DFT results

We ran DFT-r2SCAN on C4H7BrINTe2 (Cc) (+2% uniaxial strain along [001], other dimensions held) and found that its total energy per atom referenced to zero strain is 0.265 meV atom⁻¹ and its uniaxial tensile stress (negative in compression) is 0.259 GPa.
We ran MACE-MPA-0 (machine-learned potential) on Na2CdSTe (P3m1, No. 156) (+2.25% shear deformation between [1-100] and [0001]) and found that its total energy per atom referenced to zero strain is 0.470 meV atom⁻¹ and its τ_shear is 0.244 GPa.
We ran PET-OMAD-S (machine-learned potential) on Cu2ZnSnS4 (P-42m) (-3.6% biaxial strain in the (001) plane) and found that its total energy per atom referenced to zero strain is 12.99 meV atom⁻¹ and its average in-plane normal stress (+ tensile, − compressive) is -3.074 GPa.
When In4GaP3As2 (Imm2) (+2% biaxial strain in the (001) plane, other dimensions held) is calculated with DFT-PBEsol, the total energy per atom referenced to zero strain is 8.391 meV atom⁻¹ and the average in-plane normal stress (+ tensile, − compressive) is 2.578 GPa.
We ran r2SCAN+D3(BJ) on Hg2MgZn3S6 (Cm, No. 8) (+6.75% shear deformation between [001] and [010]) and found that its total energy per atom referenced to zero strain is 6.699 meV atom⁻¹ and its τ_shear is 1.468 GPa.
We ran GFN1-xTB (tight binding) on In2B2Al3As7 (R3m) (-3% biaxial strain in the (0001) plane) and found that its total energy per atom referenced to zero strain is 14.65 meV atom⁻¹ and its average in-plane normal stress (+ tensile, − compressive) is -3.889 GPa.
When IrRu7 (Fm-3m, No. 225) (+2.25% shear deformation between [110] and [001]) is calculated with MACE-MPA-0 (machine-learned potential), the total energy per atom referenced to zero strain is 6.290 meV atom⁻¹ and the τ_shear is 6.346 GPa.
When Ba3Sr3Ir3Al2Ga (Cm, No. 8) (uniaxially strained by +1.6% along [010], zero transverse strain) is calculated with MACE-MPA-0 (machine-learned potential), the total energy per atom referenced to zero strain is 1.195 meV atom⁻¹ and the uniaxial tensile stress (negative in compression) is 0.668 GPa.
We ran SevenNet-l3i5 (machine-learned potential) on LuBiO2 (R-3m, No. 166) ([0001] axis strained uniaxially by -0.75%) and found that its total energy per atom referenced to zero strain is 0.757 meV atom⁻¹ and its uniaxial tensile stress (negative in compression) is -1.857 GPa.